Simulation summary

Sr2MnO2F2 [I4/mmm]; HSE06 (remark: not the ground state); unit-cell volume (Z = 2) 202.5 Å³
Ti₂MoAl [Fm-3m, no. 225]; EAM (force field); unit-cell volume (Z = 4) 280.1 Å³; volume per atom 17.51 Å³
HfZrGe₂O₈ [C222, no. 21]; SevenNet-0 (machine-learned potential); unit-cell volume 308.1 Å³; number of formula units Z 2; volume per atom 12.84 Å³
V6NiSn [Pm-3]; r²SCAN; unit-cell volume (Z = 1) 110.8 Å³
Na2PdH2 [I4/mmm]; r²SCAN; unit-cell volume 141.0 Å³; number of formula units Z 2
ordered SrMg₀.₅Zn₂.₅ [Cmcm, no. 63]; r²SCAN; unit-cell volume (32 atoms) 735.7 Å³
ZnFeAuSe₃ [P2₁, no. 4]; r2SCAN+rVV10; unit-cell volume 275.3 Å³; number of atoms in the cell 12
Nb₂RuMo [Pmmm, no. 47]; r²SCAN; unit-cell volume (4 atoms) 64.70 Å³
AgCu(SeO₄)₂ [P-1, no. 2]; r²SCAN; unit-cell volume (12 atoms) 159.7 Å³; volume per atom 13.31 Å³
Sr2HfSnO6 [P4/m]; GGA-PBEsol; unit-cell volume 134.3 Å³; number of formula units Z 1
La₂MnN₃ [Immm, no. 71]; r2SCAN+rVV10; unit-cell volume 181.2 Å³; number of atoms in the cell 12
MgScSn₂ [P4/mmm, no. 123]; GGA-PBEsol; unit-cell volume (4 atoms) 88.66 Å³; volume per atom 22.16 Å³
Pb₃FeNb₂O₉ [P-3m1, no. 164]; GGA-PBEsol; unit-cell volume 193.1 Å³; number of atoms in the cell 15; volume per atom 12.87 Å³
In8P7As [R3]; PET-MAD-S 1.6 (machine-learned potential); unit-cell volume (hexagonal axes) 1152 Å³; number of atoms in the cell 48; volume per atom 24.00 Å³
Hf2ZrNi4Sb4 [I-42m]; r²SCAN; unit-cell volume (22 atoms) 437.6 Å³; volume per atom 19.89 Å³
Ta₃PdSi₄ [Pm, no. 6]; GGA-PBEsol; unit-cell volume (Z = 1) 119.6 Å³
CuAgSi2N2O2 [Pm]; GGA-PBEsol; unit-cell volume (Z = 1) 104.3 Å³
EuFeTeO₆ [P-31c, no. 163]; r2SCAN+U; unit-cell volume (Z = 2) 232.6 Å³
Pd₃Bi [P6₃/mmc, no. 194]; r²SCAN; unit-cell volume 138.2 Å³; number of formula units Z 2
Zn₂SSe [P-4m2, no. 115]; Stillinger-Weber (force field); unit-cell volume 85.90 Å³; number of formula units Z 1
MnPt5P [P4/mmm]; SevenNet-l3i5 (machine-learned potential); unit-cell volume 107.2 Å³; number of formula units Z 1
Zr₂MnCoSe₂ [R3m, no. 160]; MACE-MPA-0 (machine-learned potential); unit-cell volume (hexagonal axes, Z = 3) 308.8 Å³
SrIr3Ga2 [P6/mmm]; SCAN+rVV10; unit-cell volume 102.2 Å³; number of formula units Z 1
ordered HfW₀.₅Mo₀.₅Cr [C2/m, no. 12]; GGA-PBEsol; unit-cell volume (12 atoms) 192.8 Å³; volume per atom 16.06 Å³